Within r²SCAN, CaPt2Si3 (space group C2/m, monoclinic) is found to have an average Bader volume of Ca of 12.7 Å^3, an average Bader volume of Pt of 23.9 Å^3 and an average Bader volume of Si of 13.4 Å^3.
Within r²SCAN, AgPdSe4 (space group P2/c, monoclinic) is found to have an average Bader volume of Ag of 19.5 Å^3, an average Bader volume of Pd of 18.5 Å^3 and an average Bader volume of Se of 24.3 Å^3.
Within r²SCAN, tetragonal Ba2YCu3O6 (space group P4/mmm, tetragonal) is found to have an average Bader volume of Ba of 23.6 Å^3, an average Bader volume of Y of 11.8 Å^3, an average Bader volume of Cu of 13.8 Å^3 and an average Bader volume of O of 12.6 Å^3.
Within r2SCAN+rVV10, SrLa2Se4 (space group I-42d, tetragonal) is found to have an average Bader volume of Sr of 18.4 Å^3, an average Bader volume of La of 21.6 Å^3 and an average Bader volume of Se of 32.0 Å^3.
Within r²SCAN, alpha-NaAsF6 is found to have an average Bader volume of Na of 8.3 Å^3, an average Bader volume of As of 5.0 Å^3 and an average Bader volume of F of 15.7 Å^3.
MgNiRh2B (space group P4/mmm, tetragonal) was studied in r²SCAN, where its average Bader volume of Mg equals 5.5 Å^3, its average Bader volume of Ni equals 13.2 Å^3, its average Bader volume of Rh equals 19.2 Å^3 and its average Bader volume of B equals 6.5 Å^3.
Within r²SCAN, Rb2Si3B2O10 (space group Fdd2, orthorhombic) is found to have an average Bader volume of Rb of 26.1 Å^3, an average Bader volume of Si of 2.7 Å^3, an average Bader volume of B of 1.1 Å^3 and an average Bader volume of O of 15.6 Å^3.
Within r²SCAN, MgIn8Sn2 (space group C2/m, monoclinic) is found to have an average Bader volume of Mg of 7.4 Å^3, an average Bader volume of In of 29.9 Å^3 and an average Bader volume of Sn of 33.5 Å^3.
Within r²SCAN, Ca2PdAg (space group P4/mmm, tetragonal) is found to have an average Bader volume of Ca of 14.3 Å^3, an average Bader volume of Pd of 31.6 Å^3 and an average Bader volume of Ag of 32.8 Å^3.
Within r²SCAN, LaAu12Al6 (space group R-3m, rhombohedral) is found to have an average Bader volume of La of 23.4 Å^3, an average Bader volume of Au of 24.1 Å^3 and an average Bader volume of Al of 7.0 Å^3.
Within r²SCAN, Ba2MgNiIn6 (space group R-3m, rhombohedral) is found to have an average Bader volume of Ba of 32.1 Å^3, an average Bader volume of Mg of 9.0 Å^3, an average Bader volume of Ni of 16.6 Å^3 and an average Bader volume of In of 33.2 Å^3.
NaAlVCl6 (space group P-31c, trigonal) was studied in r2SCAN+U, where its average Bader volume of Na equals 9.6 Å^3, its average Bader volume of Al equals 4.2 Å^3, its average Bader volume of V equals 11.4 Å^3 and its average Bader volume of Cl equals 29.9 Å^3.
MgAlCrS4 (space group Imma, orthorhombic) was studied in r²SCAN, where its average Bader volume of Mg equals 6.3 Å^3, its average Bader volume of Al equals 4.7 Å^3, its average Bader volume of Cr equals 9.9 Å^3 and its average Bader volume of S equals 27.7 Å^3.
Sn2B2O5 (space group P1, triclinic) was studied in r²SCAN, where its average Bader volume of Sn equals 23.5 Å^3, its average Bader volume of B equals 1.3 Å^3 and its average Bader volume of O equals 13.5 Å^3.
C2H8AgClN2O4 (space group P21/c) was studied in r2SCAN+rVV10, where its average Bader volume of Ag equals 21.9 Å^3, its average Bader volume of C equals 7.4 Å^3, its average Bader volume of O equals 15.5 Å^3, its average Bader volume of N equals 12.2 Å^3, its average Bader volume of H equals 4.3 Å^3 and its average Bader volume of Cl equals 5.4 Å^3.
Within r²SCAN, Y2Cu3Al5 (space group Ibam, orthorhombic) is found to have an average Bader volume of Y of 16.2 Å^3, an average Bader volume of Cu of 24.5 Å^3 and an average Bader volume of Al of 13.9 Å^3.
Ba2Sr2Cu (space group P4/mmm, tetragonal) was studied in r²SCAN, where its average Bader volume of Ba equals 53.8 Å^3, its average Bader volume of Sr equals 44.1 Å^3 and its average Bader volume of Cu equals 56.3 Å^3.
Within r2SCAN+rVV10, ZnAu2(CN)8·8H2O (space group P-1, triclinic) is found to have an average Bader volume of Zn of 8.7 Å^3, an average Bader volume of Au of 19.9 Å^3, an average Bader volume of C of 11.6 Å^3, an average Bader volume of O of 18.5 Å^3, an average Bader volume of N of 21.8 Å^3 and an average Bader volume of H of 1.8 Å^3.
Within r²SCAN, Ag4ZnF7 (space group C2/m) is found to have an average Bader volume of Ag of 16.9 Å^3, an average Bader volume of Zn of 8.0 Å^3 and an average Bader volume of F of 12.1 Å^3.
AcAlOsO6 (space group P312, trigonal) was studied in r²SCAN, where its average Bader volume of Al equals 3.2 Å^3, its average Bader volume of Ac equals 22.4 Å^3, its average Bader volume of Os equals 10.1 Å^3 and its average Bader volume of O equals 14.0 Å^3.
Within r²SCAN, Ca5Rh19P12 (space group P-62m, hexagonal) is found to have an average Bader volume of Ca of 12.0 Å^3, an average Bader volume of Rh of 16.0 Å^3 and an average Bader volume of P of 14.4 Å^3.
Within r²SCAN, SnP2O7 (space group P-1, triclinic) is found to have an average Bader volume of Sn of 9.3 Å^3, an average Bader volume of P of 2.8 Å^3 and an average Bader volume of O of 16.3 Å^3.
Within r²SCAN, MoNiIr2 (space group I4/mmm, tetragonal) is found to have an average Bader volume of Mo of 11.9 Å^3, an average Bader volume of Ni of 10.3 Å^3 and an average Bader volume of Ir of 16.2 Å^3.
Mg5Pd6Zn (space group Immm, orthorhombic) was studied in r²SCAN, where its average Bader volume of Mg equals 5.4 Å^3, its average Bader volume of Pd equals 24.0 Å^3 and its average Bader volume of Zn equals 12.6 Å^3.
HgSe (space group Pm-3n) was studied in r2SCAN+rVV10, where its average Bader volume of Hg equals 28.7 Å^3 and its average Bader volume of Se equals 32.8 Å^3.
Sc10As3Se3 (space group P-62m, hexagonal) was studied in r²SCAN, where its average Bader volume of Sc equals 13.7 Å^3, its average Bader volume of As equals 29.5 Å^3 and its average Bader volume of Se equals 27.4 Å^3.
Ho(OH)2Cl (space group P21/m, monoclinic) was studied in r2SCAN+rVV10, where its average Bader volume of Ho equals 13.0 Å^3, its average Bader volume of O equals 12.7 Å^3, its average Bader volume of H equals 2.1 Å^3 and its average Bader volume of Cl equals 26.0 Å^3.
Within r²SCAN, LaPd5Ge2 (space group Immm, orthorhombic) is found to have an average Bader volume of La of 21.6 Å^3, an average Bader volume of Pd of 18.1 Å^3 and an average Bader volume of Ge of 14.7 Å^3.
Ni4Cu4Ga (space group I4/mmm) was studied in r²SCAN, where its average Bader volume of Ni equals 11.2 Å^3, its average Bader volume of Cu equals 11.0 Å^3 and its average Bader volume of Ga equals 11.7 Å^3.
BiAlS (space group C2/m) was studied in r2SCAN+rVV10, where its average Bader volume of Bi equals 42.2 Å^3, its average Bader volume of Al equals 8.0 Å^3 and its average Bader volume of S equals 34.2 Å^3.
CoGeAs (space group P21/c) was studied in r²SCAN, where its average Bader volume of Co equals 11.6 Å^3, its average Bader volume of Ge equals 15.6 Å^3 and its average Bader volume of As equals 18.0 Å^3.
Within r²SCAN, FeIr5 (space group P-62m, hexagonal) is found to have an average Bader volume of Fe of 9.2 Å^3 and an average Bader volume of Ir of 14.9 Å^3.